First-principles data

MnBr₂·2H₂O (#12) by r2SCAN+U+rVV10 -> per-atom electron population of the occupied Br(4p) states 5.6, centroid of the occupied Br 4p PDOS (E_VBM = 0) -1.81 eV
CuMn₇(PO₄)₁₂ (#1) by r2SCAN+U -> per-atom electron population of the occupied Cu(3d) states 8.9, occupied Cu 3d band center relative to the Fermi level -4.86 eV, per-atom electron population of the occupied Mn(3d) states 4.7, occupied Mn 3d band center relative to the Fermi level -4.27 eV, per-atom electron population of the occupied P(3p) states 1.0, occupied P 3p band center relative to the Fermi level -5.13 eV